Simulation summary

* rhombohedral Mg2SeBr2 [R-3m, rhombohedral]: r2SCAN+rVV10 rms displacement along one axis at 0 K (Mg) 0.061 Å, rms displacement along one axis at 0 K (Se) 0.043 Å, rms displacement along one axis at 0 K (Br) 0.047 Å
* orthorhombic ZnScRhO4 [Imma, orthorhombic]: DFT-r2SCAN rms displacement along one axis at 0 K (Zn) 0.041 Å, rms displacement along one axis at 0 K (Sc) 0.042 Å, rms displacement along one axis at 0 K (Rh) 0.030 Å, rms displacement along one axis at 0 K (O) 0.051 Å
* hexagonal K3Mo2O7Br [P6_3/mmc, hexagonal]: DFT-r2SCAN rms displacement along one axis at 0 K (K) 0.070 Å, rms displacement along one axis at 0 K (Mo) 0.042 Å, rms displacement along one axis at 0 K (O) 0.077 Å, rms displacement along one axis at 0 K (Br) 0.060 Å
* orthorhombic Y2SeS2 [Immm, orthorhombic]: r2SCAN+rVV10 rms displacement along one axis at 0 K (Y) 0.040 Å, rms displacement along one axis at 0 K (Se) 0.050 Å, rms displacement along one axis at 0 K (S) 0.051 Å
* monoclinic Gd2Mo3O12 [C2/c, monoclinic]: DFT-r2SCAN rms displacement along one axis at 0 K (Gd) 0.032 Å, rms displacement along one axis at 0 K (Mo) 0.036 Å, rms displacement along one axis at 0 K (O) 0.061 Å
* BaCaFe4O7 [Cc]: r2SCAN+U rms displacement along one axis at 0 K (Ba) 0.044 Å, rms displacement along one axis at 0 K (Ca) 0.048 Å, rms displacement along one axis at 0 K (Fe) 0.045 Å, rms displacement along one axis at 0 K (O) 0.063 Å
* CsMgF3 [Pm-3m]: DFT-r2SCAN rms displacement along one axis at 0 K (Cs) 0.037 Å, rms displacement along one axis at 0 K (Mg) 0.053 Å, rms displacement along one axis at 0 K (F) 0.062 Å
* α-TiAu: DFT-r2SCAN rms displacement along one axis at 0 K (Ti) 0.041 Å, rms displacement along one axis at 0 K (Au) 0.032 Å
* Ga-1212 (Sr2YCu2GaO7): DFT-r2SCAN rms displacement along one axis at 0 K (Sr) 0.041 Å, rms displacement along one axis at 0 K (Y) 0.036 Å, rms displacement along one axis at 0 K (Cu) 0.039 Å, rms displacement along one axis at 0 K (Ga) 0.038 Å, rms displacement along one axis at 0 K (O) 0.059 Å
* rhombohedral TlNdTe2 [R-3m, rhombohedral]: r2SCAN+rVV10 rms displacement along one axis at 0 K (Tl) 0.045 Å, rms displacement along one axis at 0 K (Nd) 0.038 Å, rms displacement along one axis at 0 K (Te) 0.040 Å
* La2CuFeO6 [R-3]: r2SCAN+U rms displacement along one axis at 0 K (La) 0.034 Å, rms displacement along one axis at 0 K (Cu) 0.034 Å, rms displacement along one axis at 0 K (Fe) 0.036 Å, rms displacement along one axis at 0 K (O) 0.060 Å
* monoclinic Sr2CrPaS6 [P2_1/c, monoclinic]: DFT-r2SCAN rms displacement along one axis at 0 K (Sr) 0.047 Å, rms displacement along one axis at 0 K (Cr) 0.042 Å, rms displacement along one axis at 0 K (Pa) 0.028 Å, rms displacement along one axis at 0 K (S) 0.054 Å